{"compound": "SnSiF6", "space_group": "R-3m", "method": "the Bethe-Salpeter equation (on r²SCAN's bands)", "Bethe-Salpeter binding energy E_b of the first singlet exciton [eV]": 1.176, "splitting between the lowest singlet and the lowest bright exciton [meV]": 0.000, "splitting between the lowest singlet and the first non-dark singlet [meV]": 0.000, "total oscillator strength f_tot of the first bright exciton [per nm³]": 14.78, "polarization-maximized oscillator strength of the lowest bright excitonic transition [per nm³]": 22.2, "exciton singlet–triplet splitting [meV]": 1587.5}
{"compound": "ZnSnO2", "space_group": "Pca2_1", "method": "the Bethe-Salpeter equation (on r²SCAN's bands)", "Bethe-Salpeter binding energy E_b of the first singlet exciton [eV]": 0.290, "splitting between the lowest singlet and the lowest bright exciton [meV]": 0.000, "splitting between the lowest singlet and the first non-dark singlet [meV]": 0.000, "total oscillator strength f_tot of the first bright exciton [per nm³]": 0.95, "polarization-maximized oscillator strength of the lowest bright excitonic transition [per nm³]": 2.8}
{"compound": "Bi2GaO5", "space_group": "Cc", "method": "the Bethe-Salpeter equation (on r²SCAN's bands)", "Bethe-Salpeter binding energy E_b of the first singlet exciton [eV]": 0.475, "splitting between the lowest singlet and the lowest bright exciton [meV]": 1, "splitting between the lowest singlet and the first non-dark singlet [meV]": 1, "total oscillator strength f_tot of the first bright exciton [per nm³]": 0.38, "polarization-maximized oscillator strength of the lowest bright excitonic transition [per nm³]": 1.1, "exciton singlet–triplet splitting [meV]": 157.8}
{"compound": "Ruddlesden–Popper SrNd2Al2O7", "method": "the Bethe-Salpeter equation (on r²SCAN's bands)", "Bethe-Salpeter binding energy E_b of the first singlet exciton [eV]": 0.410, "exciton singlet–triplet splitting [meV]": 16.0, "splitting between the lowest singlet and the first non-dark singlet [meV]": 0.000}
{"compound": "NaAlO2 (sodium metaaluminate)", "space_group": "I-42d", "method": "the Bethe-Salpeter equation (on r²SCAN's bands)", "Bethe-Salpeter binding energy E_b of the first singlet exciton [eV]": 0.992, "splitting between the lowest singlet and the lowest bright exciton [meV]": 337, "splitting between the lowest singlet and the first non-dark singlet [meV]": 0.000}
{"compound": "CuC2H6SeCl", "space_group": "P21/c", "method": "the Bethe-Salpeter equation (on r²SCAN's bands)", "Bethe-Salpeter binding energy E_b of the first singlet exciton [eV]": 1.282, "exciton singlet–triplet splitting [meV]": 166.5, "polarization-maximized oscillator strength of the lowest bright excitonic transition [per nm³]": 2.2, "total oscillator strength f_tot of the first bright exciton [per nm³]": 0.72, "splitting between the lowest singlet and the first non-dark singlet [meV]": 17, "splitting between the lowest singlet and the lowest bright exciton [meV]": 374}
{"compound": "TeOBr2", "space_group": "Imm2", "method": "the Bethe-Salpeter equation (on r²SCAN's bands)", "Bethe-Salpeter binding energy E_b of the first singlet exciton [eV]": 0.319, "exciton singlet–triplet splitting [meV]": 354.2, "polarization-maximized oscillator strength of the lowest bright excitonic transition [per nm³]": 0.6, "total oscillator strength f_tot of the first bright exciton [per nm³]": 0.18, "splitting between the lowest singlet and the first non-dark singlet [meV]": 0.000, "splitting between the lowest singlet and the lowest bright exciton [meV]": 0.000}
{"compound": "K15Ga7Al8O28(NH2)F3", "space_group": "P1", "method": "the Bethe-Salpeter equation (on r²SCAN's bands)", "Bethe-Salpeter binding energy E_b of the first singlet exciton [eV]": 1.035, "splitting between the lowest singlet and the first non-dark singlet [meV]": 0.000, "exciton singlet–triplet splitting [meV]": 296.5}